Q: What does r²SCAN give for Na₆PbO₅ (I4mm, No. 107)?
A: The ρ is 4.30 g/cm^3 and the cohesive energy Ec is 3.39 eV per atom.

Task: estimate the r²SCAN+rVV10 result for tetragonal MoSi₂(001) on top of orthorhombic Zr₃N₄(100) (remark: this method failed a lab check: work of separation).
Answer: interfacial work of separation 2.73 J/m2

Q: What does SevenNet-l3i5 (machine-learned potential) give for SrInSnH (P3m1, No. 156)?
A: The ΔHf is -0.4 eV per atom.

Task: estimate the r²SCAN result for Nb₂MnIr₅ (Amm2, No. 38).
Answer: atomic volume 15 Å^3/atom

Q: What does r²SCAN give for Na₂TiOS₂ (P2₁/c, No. 14) (T/K = 300)?
A: The single-grain lattice thermal conductivity κl (a axis, 100 nm grain) is 1.3 W/mK, the lattice thermal conductivity along the b axis within a single 100 nm grain is 1.2 W/mK and the lattice thermal conductivity along the c axis within a single 100 nm grain is 2.9 W/mK.

Task: estimate the r²SCAN result for NaSc₆N₂ (P3̄m1, No. 164).
Answer: atomic volume 19 Å^3/atom

Task: estimate the r²SCAN result for Bi₂(SeO₃)₃ (bismuth(III) selenite) (P2₁/c, No. 14).
Answer: ΔHf -1.1 eV per atom
When Bi2(SeO3)3 (phase not stated) is measured, the formation enthalpy is -1389.9 kJ/mol (polycrystal, 298.15 K, decomposition equilibrium).

Task: estimate the r²SCAN result for Ca₂Ir₂Ge₂C (C2/m, No. 12).
Answer: ε2^inter(3 eV) 12 and ε2^inter(5 eV) 7.6